HSE06 hybrid DFT predicts that PdNi3 (space group C2/m) (no spin) has a density of states within about 0.2 eV of the Fermi level of 0.979 states/eV per atom and a mean Fermi velocity of 3.144 10⁵ m/s.